Calculated properties

| compound | space group | functional | first phonon band gap edge ratio from r2SCAN (upper/lower, 1 when there is no gap) | r2SCAN zero-point vibrational energy [meV/atom] | vibrational entropy S$_{vib}$ at 298 K (r2SCAN) [J/(mol K)] |
|---|---|---|---|---|---|
| stannite CuZn2InS4 | I-42m | r²SCAN, harmonic | 1.44 | 37.6 | 248.8 |
| orthorhombic BeSiN$_2$ | No. 33 | r²SCAN, harmonic | 1 | 117.5 | 28.4 |